| compound | space group | theory | holes' conductivity mass on HSE06's bands [mₑ] |
|---|---|---|---|
| zinc-blende MgSe | F-43m | a thermal average over PBEsol's bands (fitted to HSE06's, with spin-orbit coupling) | 1.351 |